DFT results

## tetragonal Sr$_{2}$MgIn$_{3}$Sn$_{4}$ intermetallic (P-4m2)
r²SCAN results
optical absorption per unit volume of a small spherical particle in water between 400 and 700 nm: 12 μm²/μm³
optical absorption per unit volume of a small spherical particle in water between 700 and 1350 nm: 5.1 μm²/μm³

## orthorhombic VCo$_{2}$ intermetallic (Immm), on the lattice of VPt2
PET-OMat-S (machine-learned potential) results
K$_{0}$: 98 GPa

## tetragonal TiNbAgAl$_{5}$ intermetallic (P4/mmm)
r²SCAN results
ΔE$_{f}$: -0.23 eV atom⁻¹

## cubic InP(111)B/hexagonal WS$_{2}$(0001) junction
r2SCAN+rVV10 results
work of separation: 0.31 J/m²
shortest nearest-neighbor distance across the interface: 2.88 Å
interface dipole potential step ΔV: 0.29 eV